Calculated properties

## Ga2SmZn2 in I4/mmm
r2SCAN meta-GGA results
unit cell volume (Z = 2): 183.7 Å³

## Hg2ORb4 in C2/m
DFT (PBEsol) results
unit cell volume (Z = 2): 526.8 Å³